Calculated properties

Calculations on ZnIr3Ca2Ge4 in No. 115 with r2SCAN yield a convex hull distance ΔE_hull of 86 meV atom⁻¹, an energy of cohesion of 4.82 eV per atom, a Fermi-level density of states of 0.52 per eV per atom, a band value of the electronic specific heat coefficient of 12.3 mJ/(mol K²), a mass density of 9.24 g/cm^3 and an energy of formation including the spin-orbit interaction of -0.558 eV per atom.